first-order quasi-harmonic phonons in HSE06 (with r²SCAN's k-mesh correction) gives ZnCN2 (zinc cyanamide) (space group I-42d, No. 122) a highest thermal expansion in any direction at 300 K by HSE06 of 4.0 10⁻⁶/K.
first-order quasi-harmonic phonons in HSE06 (with r²SCAN's k-mesh correction) gives β-NaFeO2-type magnesium silicon nitride a highest thermal expansion in any direction at 300 K by HSE06 of 6.1 10⁻⁶/K and a size of the thermal expansion along the axis that changes most at 300 K by HSE06 of 6.1 10⁻⁶/K.